r2SCAN+D4 gives ThTe₅ (Cmcm) a formation energy of -0.7 eV per atom.
rVV10 gives SnGeBi2S5 (R3m) a formation energy of -0.5 eV per atom.
r2SCAN meta-GGA predicts that Cd₄SnSiO₈ (P2/m) has a formation energy of -1.7 eV per atom.
r2SCAN+U predicts that K₄SrNp₃O₁₂ (Im3̄m) has a formation energy of -2.8 eV per atom.
GGA-PBEsol gives La₂Cu₂Ga (P4/mbm) a formation energy of -0.3 eV per atom.
r2SCAN+rVV10 predicts that La5Si2Te2 (Cmce) has a formation energy of -1.2 eV per atom.
r2SCAN meta-GGA gives η-carbide-type Ti₄Co₂O a formation energy of -1.1 eV per atom.
r2SCAN+rVV10 gives Sc₂S₂BrCl (Pmm2) a formation energy of -2.2 eV per atom.